r2SCAN and PBEsol+U gives Fe$_2$O$_3$Pr$_2$Se$_2$ in I4/mmm an optical dielectric constant of 7.12, an ε$_{ion}$ of 15.0, a refraction index of 2.67, a birefringence Δn of 0.158, a below-bandgap Fresnel reflectance of 0.207 and an electronic polarizability of 24.6 Å³ per formula unit.